DFT results

When Ba(OH)I·4H2O (P-1, no. 2) is calculated with r2SCAN+rVV10, the IE (monolayer) is 6.94 eV, the 1L electron affinity is 2.37 eV, the monolayer thickness between outermost atomic centers is 7.39 Å, the bulk layer spacing d is 8.00 Å and the nearest atom-pair distance across the interlayer gap is 2.59 Å. When LiTl(IO3)4 (P-1, no. 2) is calculated with r2SCAN+rVV10, the IE (monolayer) is 7.24 eV, the 1L electron affinity is 4.28 eV, the monolayer thickness between outermost atomic centers is 7.01 Å, the bulk layer spacing d is 8.59 Å and the nearest atom-pair distance across the interlayer gap is 2.63 Å.